GaV2O5 (C2/c), at 300 K
functional: r2SCAN+U
cubic force at classical thermal amplitudes (% of harmonic): 16
four-phonon percentage of the total scattering rate of heat-carrying phonons: 17
Wigner coherence term as a percentage of total κ_L: 20

Ba₃Si₆O₉N₄ (P3), absolute temperature 300 K
functional: r2SCAN meta-GGA
cubic force at classical thermal amplitudes (% of harmonic): 13
four-phonon percentage of the total scattering rate of heat-carrying phonons: 6
Wigner coherence term as a percentage of total κ_L: 9

HfGeS4 (Cmc21), at 600 K
functional: r2SCAN+rVV10
cubic force at classical thermal amplitudes (% of harmonic): 23
four-phonon percentage of the total scattering rate of heat-carrying phonons: 10
Wigner coherence term as a percentage of total κ_L: 3

KNa₂BN₂ (I4/mmm), absolute temperature 300 K
functional: r2SCAN meta-GGA
cubic force at classical thermal amplitudes (% of harmonic): 20
four-phonon percentage of the total scattering rate of heat-carrying phonons: 33
Wigner coherence term as a percentage of total κ_L: 9

Ba4LaMn3O12 (R-3m), at 300 K
functional: r2SCAN+U
cubic force at classical thermal amplitudes (% of harmonic): 17
four-phonon percentage of the total scattering rate of heat-carrying phonons: 19
Wigner coherence term as a percentage of total κ_L: 28

Ca5Se4S (Immm), at 600 K
functional: r2SCAN+rVV10
cubic force at classical thermal amplitudes (% of harmonic): 26
four-phonon percentage of the total scattering rate of heat-carrying phonons: 15
Wigner coherence term as a percentage of total κ_L: 6

La₃SiN₄F (Pnma), absolute temperature 300 K
functional: r2SCAN meta-GGA
cubic force at classical thermal amplitudes (% of harmonic): 14
four-phonon percentage of the total scattering rate of heat-carrying phonons: 7
Wigner coherence term as a percentage of total κ_L: 17

Li₈CoO₆ (P6₃cm), absolute temperature 300 K
functional: r2SCAN+U
cubic force at classical thermal amplitudes (% of harmonic): 24
four-phonon percentage of the total scattering rate of heat-carrying phonons: 5
Wigner coherence term as a percentage of total κ_L: 11

TeSe₅ (C2), absolute temperature 300 K
functional: r2SCAN+rVV10
cubic force at classical thermal amplitudes (% of harmonic): 20
four-phonon percentage of the total scattering rate of heat-carrying phonons: 9
Wigner coherence term as a percentage of total κ_L: 6

CaPtTeO₆ (P312), absolute temperature 600 K
functional: r2SCAN meta-GGA
cubic force at classical thermal amplitudes (% of harmonic): 18
four-phonon percentage of the total scattering rate of heat-carrying phonons: 8
Wigner coherence term as a percentage of total κ_L: 4

Ca₂NCl (R-3m), absolute temperature 600 K
functional: r2SCAN meta-GGA
cubic force at classical thermal amplitudes (% of harmonic): 22
four-phonon percentage of the total scattering rate of heat-carrying phonons: 18
Wigner coherence term as a percentage of total κ_L: 8

Ba₆ZrS₈ (Fm-3m), absolute temperature 600 K
functional: r2SCAN+rVV10
cubic force at classical thermal amplitudes (% of harmonic): 27
four-phonon percentage of the total scattering rate of heat-carrying phonons: 9
Wigner coherence term as a percentage of total κ_L: 14

CdGeAsP (Cc), at 600 K
functional: r2SCAN meta-GGA
cubic force at classical thermal amplitudes (% of harmonic): 24
four-phonon percentage of the total scattering rate of heat-carrying phonons: 19
Wigner coherence term as a percentage of total κ_L: 2

EuIr₂P₂ (P3₂21), absolute temperature 300 K
functional: r2SCAN meta-GGA
cubic force at classical thermal amplitudes (% of harmonic): 16
four-phonon percentage of the total scattering rate of heat-carrying phonons: 4
Wigner coherence term as a percentage of total κ_L: 2

Mn(SO₄)₂ (C2/m), absolute temperature 300 K
functional: r2SCAN+U+rVV10
cubic force at classical thermal amplitudes (% of harmonic): 14

Pr₂O₂Te (I4/mmm), absolute temperature 600 K
functional: r2SCAN meta-GGA
cubic force at classical thermal amplitudes (% of harmonic): 22
four-phonon percentage of the total scattering rate of heat-carrying phonons: 22
Wigner coherence term as a percentage of total κ_L: 4